At the r2SCAN level, orthorhombic Ta₂C (space group Pbcn, #60) shows a single-crystal elastic constant C44 of 136 GPa, a single-crystal elastic constant C55 of 156 GPa and a single-crystal elastic constant C66 of 158 GPa.
At the GFN1-xTB (tight binding) level, 33R-SiC (space group R3m) (+3% biaxial strain in the (0001) plane) shows a calculated band gap of 2.19 eV. When unstrained SiC (33R, R3m) is measured, the band gap is 3.0 eV (4.2 K).
According to r2SCAN+rVV10, rhombohedral IrNiBa₂ (space group R3m, #160) has a Vzz(Ni) of -5.93 ×10²¹ V/m², an asymmetry parameter of the electric field gradient at Ni of 0.00, a Ni NQCC (absolute value) of 23.2 MHz and a highest nuclear quadrupole resonance frequency of nickel of 11.6 MHz.
At the r2SCAN level, tetragonal Ir₄MgCa₂P₃ (space group P4̄m2, #115) shows an avg. Im ε_inter for λ from 800 to 2500 nm of 31.
At the PBEsol level, orthorhombic Nb₂TiScSi₂ (space group Ima2, #46) shows an average DOS within approximately ±0.4 eV of the Fermi level of 0.721 states/eV per atom.
According to r2SCAN with HSE06 band edges, N at the O position (N_O) in pyrochlore Hf₂La₂O₇ (space group Fd3̄m, #227) (Wyck. 8a, frac. coords. 0.12 0.12 0.12) has a spectral width of the emission at room temperature (e⁻ capture, initial q = 0) of 0.58 eV.
According to r2SCAN, ScCuIn (space group P-6m2) has a wavelength of the reflectance dip of 400 nm and a dip reflectance of 34 %.
According to r2SCAN, rhombohedral RuLiF₆ (space group R3̄, #148) has a single-crystal elastic constant C11 of 37.3 GPa, a single-crystal elastic constant C12 of -3.4 GPa, a single-crystal elastic constant C13 of 15.1 GPa, a single-crystal elastic constant C33 of 60.3 GPa, a single-crystal elastic constant C44 of 24.4 GPa and a single-crystal elastic constant C14 of -7.3 GPa.
According to r2SCAN+rVV10, triclinic C₂₈H₃₆O₂S₄Si₂ (space group P1̄, #2) has a calculated smallest direct gap of 0.38 eV.
According to r2SCAN, Ba6Ti2Nb10Si8O51 (space group P1) has a mean atomic volume of 14.3 A^3/atom.
At the r2SCAN+rVV10 shifted to the HSE06 gap level, triclinic C₂₀H₃₆N₆NiS₂ (space group P1̄, #2) shows a long-wavelength refractive index of 1.74, a high-frequency dielectric constant ε∞ of 3.01, an index of refraction at 589 nm of 1.77, a long-wavelength Δn of 0.259, a birefringence at 589 nm of 0.289 and an Abbe no. of 31.
At the r2SCAN+rVV10 level, LiBa2GaS4 (space group P21/m) (at 300 K) shows a phonon frequency below which 50% of the heat is carried for a grain size of 100 nm of 56 cm^-1 and a phonon frequency below which 90% of the heat is carried for a grain size of 100 nm of 296 cm^-1.
At the r2SCAN level, NiTeS2 (space group R-3m) shows a heat of formation of -0.20 eV atom⁻¹.
At the r2SCAN level, the (112̄3) surface of rhombohedral Ga₂Zn₃Se₆ (space group R3, #146) shows a surface formation energy of 0.46 J/m^2.
At the r2SCAN with HSE06 band edges level, RhSn on O-terminated diamond(001) (remark: this method failed its lab check) shows a Schottky barrier to the conduction band of 3.33 eV and a Schottky barrier to the valence band of 1.97 eV.
According to r2SCAN, FeNbSb half-Heusler has a single-crystal elastic constant C11 of 342 GPa, a single-crystal elastic constant C12 of 97.6 GPa and a single-crystal elastic constant C44 of 71.8 GPa.
According to PBEsol, hexagonal Nb₅HfN₆ (space group P6̄m2, #187) (remark: without LO-TO splitting) has a highest optical phonon frequency at Γ of 660 cm^-1.
According to PBEsol+DMFT, MgVCl6 (space group R-3) (on the lattice of MgCrCl6) has a calculated band gap of 0.00 eV.
According to r2SCAN+rVV10, orthorhombic ZnGdCsSe₃ (space group Cmcm, #63) has a net spin moment of 0.00 Bohr magnetons per atom.
At the PBEsol level, cubic Cu₇Ge (space group Fm3̄m, #225) shows a mean atomic volume of 11.8 A^3/atom.
At the r2SCAN level, YTiSbO6 (space group P312) (at 300 K) shows a frequency ω at which the normalized cumulative κL reaches 50% of 72 cm^-1 and a frequency ω at which the normalized cumulative κL reaches 90% of 183 cm^-1.
According to r2SCAN + spin-orbit coupling, InCrSbF6 (space group P1) has a magnetic anisotropy constant K of 0.43 MJ/m³, a magnetic anisotropy ΔE of 0.38 meV per magnetic atom, a magnetocrystalline anisotropy field μ₀H_A of 3.3 T, a hardness parameter κ of 2.26, a theoretical (BH)_max of 21 kJ/m³ and a spin contribution to the magnetization of 0.32 T.
At the r2SCAN with HSE06 band edges level, interstitial H in AlN (space group P42/mnm) shows a transition level ε(+/-) measured from the VBM of 3.41 eV and a transition level ε(+/-) measured down from the CBM of 1.80 eV.
According to r2SCAN, Zr3Ru2Pt (space group P4/mmm) has an ε2 at 3 eV excluding the intraband (Drude) term of 14 and an ε2 at 5 eV excluding the intraband (Drude) term of 12.